Computed values

CuAu-ordered GaAlAs2 in #115, under 2 GPa by r²SCAN → volume change -2.502 %
Sn3Ge4C in #156, under 3 GPa by r²SCAN → volume change -4.049 %
In3P2Sb in #119, under 1 GPa by r²SCAN → volume change -1.643 %
In2Al3N5 in #166, under 5 GPa by r²SCAN → volume change -2.025 %
Hf2Zr2C3O in #166, under 10 GPa by r²SCAN → volume change -3.989 %
InSn in P4/mmm, at 2 GPa by PBEsol → volume change -3.598 %
PtSSe in P3m1, at 4 GPa by r2SCAN+D3(BJ) → volume change -9.232 %
Sc4AgGa2In in #166, under 8 GPa by r²SCAN → volume change -7.891 %
V3FeCo4 in #139, under 2.5 GPa by PBEsol → volume change -0.995 %
InAlSb2 in #115, under 1 GPa by r²SCAN → volume change -1.911 %